DFT results

tetragonal Ir₃La₂PtSn₄ (space group P4̄m2) was studied in r²SCAN, where its net moment equals 0.00 μB/formula unit.
cubic Co₇Sn (space group Fm3̄m) was studied in PBEsol (remark: another spin order may be lower), where its total spin moment equals 10.10 μB/formula unit.
cubic Co₂GeMn (space group Fm3̄m) was studied in PBE0 (remark: in its own antiferromagnetic order), where its net magnetic moment equals 0.00 μB/formula unit.
monoclinic Ba₃F₁₆Ni₄Sr (space group Cm) was studied in PBE+U, where its total magnetic moment equals 0.00 μB/formula unit.